Calculated properties

[r2SCAN+U] CuMnBr4 (space group P2/m, no. 10): cell volume per atom = 27 Å^3/atom
[r²SCAN] LiCrSnO4 (space group Imma, no. 74): highest magnetic moment on any atom = 2.44 Bohr magnetons, magnetization = 0.00 T, lowest energy among non-FM spin configurations, referenced to FM = -13 meV per magnetic atom
[HSEsol] Cs3Sn2Br7 (space group I4/mmm, no. 139): calculated band gap = 1.2 eV
[HSE] CaNb2O4 (space group Pbcm, no. 57): calculated Eg^dir = 2.36 eV